{"compound": "In₂BN₃", "space_group": "P3m1", "method": "r²SCAN", "volume of the unit cell (12 atoms) [Å³]": 149.2, "volume per atom [Å³]": 12.43}
{"compound": "CuNi₂AuN", "space_group": "P4/mmm", "method": "r2SCAN+rVV10", "volume of the conventional unit cell (5 atoms) [Å³]": 55.72}
{"compound": "AlN", "space_group": "P4₂/mnm", "method": "HSE", "conventional cell volume [Å³]": 86.39, "number of atoms in the cell": 8, "volume per atom [Å³]": 10.80}
{"compound": "CoNiZn₂", "space_group": "P4/mmm", "method": "GGA-PBEsol", "unit cell volume (4 atoms) [Å³]": 45.96, "volume per atom [Å³]": 11.49}
{"compound": "Ta₂WTi₂", "space_group": "I4mm", "method": "r2SCAN+SOC", "volume of the conventional unit cell (10 atoms) [Å³]": 170.6}
{"compound": "Y₂Ge₅", "space_group": "Pmmn", "method": "r²SCAN", "cell volume V (Z = 2) [Å³]": 294.2, "volume per atom [Å³]": 21.01}
{"compound": "InGa₃O₆", "space_group": "Cm", "method": "MACE-MPA-0+D3(BJ) (machine-learned potential)", "cell volume V [Å³]": 237.6, "number of formula units Z": 2}
{"compound": "Cu3FeO6", "space_group": "Ia-3", "method": "r2SCAN+U", "unit cell volume (Z = 8) [Å³]": 804.0}
{"compound": "Cu6SnMoSe4S4", "space_group": "Imm2", "method": "r²SCAN", "unit cell volume [Å³]": 672.3, "number of formula units Z": 2}
{"compound": "FeGa₂Se₄", "space_group": "P4̄2m", "method": "GGA-PBEsol", "remark": "not the ground state", "conventional cell volume [Å³]": 163.1, "number of atoms in the cell": 7}
{"compound": "SbInF₆", "space_group": "R3̄", "method": "GGA-PBEsol", "cell volume (hexagonal axes, Z = 3) [Å³]": 428.0}
{"compound": "NbVO₅", "space_group": "Cm", "method": "r2SCAN+D3(BJ)-ATM", "cell volume (Z = 2) [Å³]": 182.5}
{"compound": "K₃Ir₄Ge₄", "space_group": "I4̄3m", "method": "r2SCAN+rVV10", "unit cell volume [Å³]": 453.0, "number of formula units Z": 2}
{"compound": "LuFe4B", "space_group": "P6/mmm", "method": "r²SCAN", "conventional cell volume (Z = 2) [Å³]": 152.8}
{"compound": "Y₂Pt₃GaSn₄", "space_group": "P4̄m2", "method": "r²SCAN", "volume of the unit cell [Å³]": 216.6, "number of formula units Z": 1}
{"compound": "MnFe₃Si₄", "space_group": "R3", "method": "r²SCAN", "volume of the conventional unit cell (hexagonal axes) [Å³]": 266.9, "number of atoms in the cell": 24}
{"compound": "CaSn4Te5", "space_group": "R-3m", "method": "r2SCAN+rVV10", "unit cell volume (hexagonal axes, 30 atoms) [Å³]": 960.6}
{"compound": "Sr₃HfZrO₇", "space_group": "I4mm", "method": "r²SCAN", "volume of the conventional unit cell (Z = 2) [Å³]": 355.2, "volume per atom [Å³]": 14.80}
{"compound": "ordered GaSb₀.₂₅P₀.₇₅", "space_group": "P4̄3m", "method": "GGA-PBEsol", "unit-cell volume [Å³]": 176.2, "number of atoms in the cell": 8, "volume per atom [Å³]": 22.03}
{"compound": "Ge3Sn2SiN8", "space_group": "Pm", "method": "PBEsol+D3", "cell volume V [Å³]": 187.4, "number of atoms in the cell": 14}
{"compound": "Gd3MgPtAu", "space_group": "P3m1", "method": "r²SCAN", "unit-cell volume (Z = 1) [Å³]": 143.5}
{"compound": "Ag7Sn", "space_group": "Fm-3m", "method": "HSE", "unit cell volume (32 atoms) [Å³]": 585.9}
{"compound": "MgTiCu₄", "space_group": "F4̄3m", "method": "GGA-PBEsol", "unit-cell volume [Å³]": 320.7, "number of atoms in the cell": 24}
{"compound": "SrPtAs2", "space_group": "P2/m", "method": "OFR2", "conventional cell volume (Z = 1) [Å³]": 92.52}
{"compound": "Ta₆Ag₃Au", "space_group": "Amm2", "method": "PET-OMat-S (machine-learned potential)", "unit-cell volume [Å³]": 357.5, "number of atoms in the cell": 20, "volume per atom [Å³]": 17.88}
{"compound": "CuCo5", "space_group": "P-62m", "method": "PET-OMat-S (machine-learned potential)", "conventional cell volume (6 atoms) [Å³]": 65.75}
{"compound": "SmCoGe2", "space_group": "Cmcm", "method": "r²SCAN", "conventional cell volume [Å³]": 288.0, "number of formula units Z": 4}
{"compound": "LiBiOS", "space_group": "P4/nmm", "method": "r2SCAN+rVV10", "unit cell volume (Z = 2) [Å³]": 143.8}
{"compound": "Sn₆N", "space_group": "P3̄1c", "method": "GFN1-xTB (tight binding)", "conventional cell volume [Å³]": 246.8, "number of atoms in the cell": 14}
{"compound": "ScGeIO₆", "space_group": "P312", "method": "r²SCAN", "remark": "doubtful: the cell's symmetry or starting geometry may have kept it from a lower structure", "volume of the unit cell (Z = 1) [Å³]": 117.3}
{"compound": "BaSr₂Te₃", "space_group": "P3̄m1", "method": "r²SCAN", "unit cell volume [Å³]": 238.8, "number of atoms in the cell": 6}
{"compound": "Ag₁₁Mo(PO₄)₄", "space_group": "I4̄", "method": "r²SCAN", "cell volume [Å³]": 877.4, "number of formula units Z": 2}